Computed values

Calculations on tetragonal Al₃Co₄Ta in I4/mmm with r2SCAN yield a magnetisation of 0.27 T and a spin polarisation at Fermi level of 45 %.
With r2SCAN, we obtain for triclinic Pu₂Li₃Cl₈ in P-1 a magnetisation of 0.41 T.
Calculations on Ca3Np2PuN6 in C2/m with r2SCAN yield a magnetisation of 0.64 T and a spin polarisation at Fermi level of 100 %.
With r2SCAN, we obtain for LiSrRu2O8 in C2/m a magnetisation of 0.20 T and a spin polarisation at Fermi level of 100 %.
Calculations on monoclinic TaSnYb₂O₆ in C2/m with r2SCAN yield a magnetisation of 0.081 T and a spin polarisation at Fermi level of -100 %.
With r²SCAN+U, we obtain for CaCoSi4O10 in Ccce a magnetisation of 0.17 T.
Calculations on pyrochlore Zr₂Pu₂O₇ with r2SCAN yield a magnetisation of 0.77 T.
Calculations on rhombohedral Fe₈TaSc₃ in R3m with r2SCAN yield a magnetisation of 0.96 T and a spin polarisation at Fermi level of 0.0 %.
With r2SCAN, we obtain for tetragonal InBa₅Ge₂ in I4/mcm a magnetisation of 0.029 T and a spin polarisation at Fermi level of -63 %.
With r2SCAN, we obtain for rhombohedral Cr₃Zr in R-3m a magnetisation of 0.46 T and a spin polarisation at Fermi level of -49 %.
With r²SCAN+U, we obtain for monoclinic Mn₄CaO₈ in C2/m a magnetisation of 0.96 T.
With r²SCAN+rVV10, we obtain for monoclinic BiCoY₃ in P2₁/m a magnetisation of 0.20 T and a spin polarisation at Fermi level of 21 %.
With r2SCAN, we obtain for anti-ThCr2Si2-type BiCe₂O₂ a magnetisation of 0.18 T and a spin polarisation at Fermi level of 82 %.
With r2SCAN, we obtain for cubic AlIrRhZr in F-43m a magnetisation of 0.078 T and a spin polarisation at Fermi level of -24 %.
With r²SCAN+rVV10, we obtain for rhombohedral NpLi₂KI₆ in R3 a magnetisation of 0.12 T.
With r2SCAN, we obtain for tetragonal IrRh₃La₂Sb₄ in P-4m2 a magnetisation of 0.042 T and a spin polarisation at Fermi level of 9 %.
With r2SCAN, we obtain for tetragonal AlGa₂Ca₅ in I4/mcm a magnetisation of 0.006 T and a spin polarisation at Fermi level of 9 %.
With r2SCAN, we obtain for tetragonal Ga₄CoSc₅ in P4/mmm a magnetisation of 0.047 T and a spin polarisation at Fermi level of 23 %.
With r²SCAN+U, we obtain for rhombohedral Ti₂VP₃O₁₂ in R-3c a magnetisation of 0.11 T.
With r2SCAN, we obtain for ScNi15Ge4 in P4/mmm a magnetisation of 0.066 T and a spin polarisation at Fermi level of -56 %.
With r2SCAN, we obtain for V5Fe6Sn in Immm a magnetisation of 0.44 T and a spin polarisation at Fermi level of -14 %.
With r2SCAN, we obtain for trigonal Cr₅Se₈ in P-3m1 a magnetisation of 0.36 T and a spin polarisation at Fermi level of 78 %.
Calculations on tetragonal Ru₄CoZr₅ in P4/mmm with r2SCAN yield a magnetisation of 0.091 T and a spin polarisation at Fermi level of 29 %.
With r2SCAN, we obtain for orthorhombic Pt₄PdMn₃ in Cmmm a magnetisation of 0.42 T and a spin polarisation at Fermi level of -26 %.
Calculations on monoclinic Au₂CoLa₈ in C2/m with r2SCAN yield a magnetisation of 0.049 T and a spin polarisation at Fermi level of 17 %.
Calculations on monoclinic Ce₄N₂Te₂S in C2/m with r2SCAN yield a magnetisation of 0.20 T and a spin polarisation at Fermi level of 84 %.
With r2SCAN, we obtain for monoclinic PuHgRb₂O₆ in C2/m a magnetisation of 0.13 T and a spin polarisation at Fermi level of -100 %.
Calculations on cubic Sn₃YBa₄O₁₂ in Im-3m with r2SCAN yield a magnetisation of 0.039 T and a spin polarisation at Fermi level of -78 %.
Calculations on Ni9CuGa2 in P4/mmm with r2SCAN yield a magnetisation of 0.35 T and a spin polarisation at Fermi level of -58 %.
Calculations on tetragonal ZnMgCa₅ in P4/mmm with r2SCAN yield a magnetisation of 0.045 T and a spin polarisation at Fermi level of -33 %.
With r2SCAN, we obtain for KPu2O7 in Cmmm a magnetisation of 0.21 T and a spin polarisation at Fermi level of 100 %.
Calculations on LaCo4Sb12 in Im-3 with r2SCAN yield a magnetisation of 0.090 T and a spin polarisation at Fermi level of 96 %.